r2SCAN + spin-orbit coupling gives Nb2CoPt in P4/mmm an orbital magnetic moment of cobalt with spins along the a axis of 0.052 μ_B.
r2SCAN + spin-orbit coupling predicts that Nb2Fe3Ge in P6_3/mmc has an orbital magnetic moment of niobium with spins along the a axis of -0.004 μ_B.
r2SCAN + spin-orbit coupling predicts that FeCo2Pd6 in C2/m has a m_orb(Co) for M ∥ b of 0.067 μ_B.
r2SCAN + spin-orbit coupling gives HgMnTe2 in R3m a local orbital moment on Mn for spin quantisation along the c axis of 0.055 μ_B and an orbital magnetic moment of manganese with spins along the a axis of 0.048 μ_B.
r2SCAN + spin-orbit coupling predicts that HfCoNiPt in Pmmm has a local orbital moment on Pt for spin quantisation along the c axis of 0.029 μ_B.
r2SCAN + spin-orbit coupling predicts that ScVFe in Imma has an orbital magnetic moment of scandium with spins along the a axis of -0.002 μ_B, an orbital magnetic moment of vanadium with spins along the a axis of -0.018 μ_B, a local orbital moment on Sc for spin quantisation along the c axis of -0.002 μ_B and a local orbital moment on V for spin quantisation along the c axis of -0.017 μ_B.
r2SCAN + spin-orbit coupling predicts that MnNiAl2 in P4/mmm has a local orbital moment on Ni for spin quantisation along the c axis of 0.003 μ_B and an orbital magnetic moment of nickel with spins along the a axis of 0.000 μ_B.
r2SCAN + spin-orbit coupling gives NbVMn in Imma a V orbital moment for magnetization along [1 0 −0.05] of -0.021 μ_B.
r2SCAN + spin-orbit coupling gives MnPdTe2 in R3m a local orbital moment on Pd for spin quantisation along the c axis of 0.008 μ_B.
r2SCAN + spin-orbit coupling gives Ba2LaCr2TaO8 in P4/mmm a local orbital moment on Cr for spin quantisation along the c axis of -0.026 μ_B.
r2SCAN + spin-orbit coupling predicts that ScFe2GeC in Cmcm has a m_orb(Fe) for M ∥ b of 0.052 μ_B.
r2SCAN + spin-orbit coupling predicts that YMnNi4 in F-43m has an orbital magnetic moment of manganese with spins along the a axis of 0.005 μ_B and an orbital magnetic moment of nickel with spins along the a axis of 0.030 μ_B.
r2SCAN + spin-orbit coupling gives Nb3CoAl2C in Fd-3m an orbital magnetic moment of cobalt with spins along the a axis of 0.018 μ_B.
r2SCAN + spin-orbit coupling gives η-carbide W3Mn3C an orbital magnetic moment of tungsten with spins along the a axis of -0.004 μ_B.
r2SCAN + spin-orbit coupling predicts that MnPt6Cu in Fm-3m has an orbital magnetic moment of platinum with spins along the a axis of -0.012 μ_B.
r2SCAN + spin-orbit coupling gives antiperovskite Mn3PdN in Pm-3m a local orbital moment on Pd for spin quantisation along the c axis of 0.019 μ_B and an orbital magnetic moment of palladium with spins along the a axis of 0.012 μ_B.
r2SCAN + spin-orbit coupling predicts that W3Mn in Pm-3n has an orbital magnetic moment of manganese with spins along the a axis of 0.066 μ_B.
r2SCAN + spin-orbit coupling predicts that Ni2RhAu in P4/mmm has a local orbital moment on Ni for spin quantisation along the c axis of 0.052 μ_B and an orbital magnetic moment of nickel with spins along the a axis of 0.044 μ_B.